Calculated properties

AlSnSbO6 (P-31c), Mg on Al's site
functional: DD-RSH-CAM
remark: further charges may be stable
transition level above valence band (0/-1): 2.03 eV
transition level below conduction band (0/-1): 2.95 eV

4H-silicon carbide, N on the C site next to Be on the Si site (N_C–Be_Si)
functional: r²SCAN
transition level above valence band (0/-1): 0.21 eV

M-LiTa3O8, Ti on the Ta site (Ti_Ta), 8f site at (0.24, 0.09, 0.75)
functional: HSE
remark: further charges may be stable
transition level above valence band (+3/+1): 0.89 eV
transition level below conduction band (+3/+1): 4.09 eV
transition level above valence band (+1/-1): 1.31 eV
transition level below conduction band (+1/-1): 3.67 eV
transition level above valence band (-1/-2): 4.57 eV
transition level below conduction band (-1/-2): 0.41 eV

monoclinic zirconia (#14), Y on the Zr site next to Hf on the Zr site (Y_Zr–Hf_Zr)
functional: HSE
transition level above valence band (+1/0): 0.30 eV
transition level below conduction band (+1/0): 4.91 eV
transition level above valence band (0/-1): 0.48 eV
transition level below conduction band (0/-1): 4.73 eV

Hf2RuPdBi2 (#122), Ru vacancy defect (Vac_Ru)
functional: r2SCAN with HSE06 band edges
transition level above valence band (+2/+1): 0.54 eV
transition level below conduction band (+2/+1): 0.02 eV
transition level above valence band (+1/0): 0.55 eV
transition level below conduction band (+1/0): 0.00 eV

ZrP2S6 (#84), F on the S site (F_S), Wyckoff position 4j (0.18, 0.84, 0)
functional: HSE
transition level above valence band (+1/-1): 1.58 eV
transition level below conduction band (+1/-1): 0.93 eV

Ti2O(PO4)2 (P-1), Cl on O's site, site 2i at 0.13 0.78 0.98
functional: r2SCAN with HSE06 band edges
remark: further charges may be stable
transition level above valence band (+1/0): 3.54 eV
transition level below conduction band (+1/0): 1.25 eV

a-Zr2Al2O7, Ge on the Al site (Ge_Al), site-to-site average
functional: HSE
remark: this method failed its lab check; a learned potential made the glass
transition level above valence band (+1/0): 4.62 eV
transition level below conduction band (+1/0): 0.65 eV
transition level above valence band (0/-1): 3.19 eV
transition level below conduction band (0/-1): 2.08 eV
transition level above valence band (+1/-1): 3.91 eV
transition level below conduction band (+1/-1): 1.36 eV

a-LaAlO3, electrons trapped by the film itself, site-to-site average
functional: r²SCAN
remark: the same calculation in HSE06 failed its lab check; a learned potential made the glass
transition level above valence band (0/-1): 3.98 eV
transition level above valence band (-1/-2): 4.35 eV
transition level above valence band (0/-2): 4.16 eV

AgCd2InSe4 (I-42m), Mg on In's site
functional: HSE
transition level above valence band (0/-1): 0.07 eV
transition level below conduction band (0/-1): 1.13 eV

β-indium monoselenide, N on the Se site (N_Se)
functional: r2SCAN+rVV10 with HSE06 band edges
transition level above valence band (0/-1): 0.40 eV
transition level below conduction band (0/-1): 0.80 eV

hexagonal gallium(III) sulfide (#169), Sn on the Ga site (Sn_Ga), at (0.01, 0.33, 0), Wyckoff 6a
functional: r2SCAN with HSE06 band edges
remark: further charges may be stable
transition level above valence band (+1/-1): 1.76 eV
transition level below conduction band (+1/-1): 1.17 eV